Compound; Functional; Longitudinal sound speed c_l [km s⁻¹]; v_T [km s⁻¹]; Characteristic Debye temperature Θ [K]; measured
MgCu2-type Zn2Zr; LAK; 5.30; 3.17; 403; Debye temperature 327 K (cubic Laves phase, MgCu2 type, polycrystal, calorimetric, at 0 K, zero field)